DFT results

1. Tl4PoCl2 in I-42d: r²SCAN+rVV10 band centre from the valence band top (filled shells, Cl 3p) -3.23 eV
2. TaRuBe in P-62m, Mössbauer signal from 99Ru nuclei: DFT (r2SCAN) isomer shift against Ru metal (Ru) 0.04 mm/s, quadrupole coupling (Ru) 0.63 mm/s, field gradient Vzz (Ru) 8.16 ×10²¹ V/m², field gradient's asymmetry (Ru) 0.67